{"formula": "PtNiSi", "sg": "P4/nmm", "xc": "rMS-RPBEl", "volume per atom [Å³ per atom]": 12.6}
{"formula": "orthorhombic Ba2MgIn3", "sg": "Fmmm", "xc": "r2SCAN", "volume per atom [Å³ per atom]": 34.3}